{"compound": "Ge2O7SrZr", "space_group": "C2", "method": "r2SCAN meta-GGA", "mean electron mass [electron masses]": 0.51}
{"compound": "a-Ge–As–Se (47 at.% Ge, 16 at.% As and 37 at.% Se)", "method": "r2SCAN+rVV10", "remark": "a learned potential made the glass; this method failed its lab check; its conductivities tend to be low", "Allen-Feldman thermal conductivity at 300 K [W/(m K)]": 0.215, "thermal diffusivity at 300 K [mm²/s]": 0.142}
{"compound": "AlLaO4Sr", "space_group": "I4mm", "system": "at 600 kelvin", "method": "r2SCAN meta-GGA", "lattice thermal conductivity within one 100 nm grain (a) [W/(m K)]": 4.0, "lattice thermal conductivity within one 100 nm grain (b) [W/(m K)]": 4.0, "lattice thermal conductivity within one 100 nm grain (c) [W/(m K)]": 2.8}
{"compound": "PdScZn", "space_group": "I4mm", "method": "r2SCAN meta-GGA", "nearest neighbours (Pd–Zn) [Å]": 2.75, "nearest neighbours (Sc–Pd) [Å]": 2.80}
{"compound": "O9Sr11", "space_group": "R-3m", "method": "r2SCAN+rVV10", "density [g/cm³]": 4.66, "energy above competing phases [meV/atom]": 51, "cohesive energy [eV/atom]": 5.04, "states at Fermi level [per eV per atom]": 0.15}
{"compound": "Pd3Ti2Zr", "space_group": "P4/mmm", "method": "r2SCAN meta-GGA", "volume [Å³ per atom]": 16.3}
{"compound": "Nd2O6W", "space_group": "P212121", "method": "r2SCAN meta-GGA", "bulk over shear modulus": 2.34, "longitudinal sound speed [km/s]": 5.32, "transverse sound speed [km/s]": 2.77, "mean sound speed [km/s]": 3.10, "Debye temperature [K]": 381, "minimum lattice thermal conductivity [W/(m K)]": 1.0}
{"compound": "Al2B2CaO7", "space_group": "R-3c", "system": "Al antisite on the Ca site", "method": "r2SCAN with HSE06 band edges", "zero phonon line (hole capture at charge 0) [eV]": 5.15, "relaxation energy (hole capture at charge 0) [eV]": 2.18, "mean phonon energy (hole capture at charge 0) [meV]": 61, "classical barrier to nonradiative capture (hole capture at charge 0) [eV]": 1.01, "emission peak if radiative (hole capture at charge 0) [eV]": 2.97, "emission width at 300 K (hole capture at charge 0) [eV]": 0.94}